First-principles data

compound, symmetry, case, functional, remark, result
Bi2CN2O2, P-3m1, -, LDA, -, hole effective mass (harmonic mean over directions) 0.952 m_0; Hill shear modulus 26.60 GPa; VRH Young's modulus 73.98 GPa; elastic stiffness constant C11 148.8 GPa; elastic stiffness constant C12 84.45 GPa
Au2Al2S3Se, C2, -, PBEsol, -, hole effective mass (harmonic mean over directions) 0.635 m_0; Hill shear modulus 18.94 GPa; VRH Young's modulus 50.60 GPa; Poisson's ratio νH in the Hill approximation 0.336; isotropic aggregate VP 3.512 km s⁻¹
CaTa2O6, P4/mmm, -, PBEsol, doubtful, hole effective mass (harmonic mean over directions) 1.452 m_0
tetragonal Ba₂SeH₂, "I4/mmm, no. 139", +0.8% uniaxial strain along [100], r2SCAN, doubtful: two programs disagree under PBEsol, hole effective mass (harmonic mean over directions) 2.367 m_0
AuSbF6, R-3, -, TASK, doubtful, hole effective mass (harmonic mean over directions) 5.261 m_0
rhombohedral Mg₂BiSbO₆, "R3̄, no. 148", -, r2SCAN, -, hole effective mass (harmonic mean over directions) 2.254 m_0; median optical transition energy 7.251 eV
monoclinic YAu₃O₆, "C2/m, no. 12", -, r2SCAN, -, hole effective mass (harmonic mean over directions) 1.390 m_0; Hill shear modulus 33.79 GPa; VRH Young's modulus 91.92 GPa; Poisson's ratio νH in the Hill approximation 0.360; isotropic aggregate VP 4.117 km s⁻¹
cubic In₇AlP₈, "F4̄3m, no. 216", -, LDA, -, hole effective mass (harmonic mean over directions) 0.164 m_0
orthorhombic BiSbOSe₂, "Cmc2₁, no. 36", -, EV93, -, hole effective mass (harmonic mean over directions) 0.525 m_0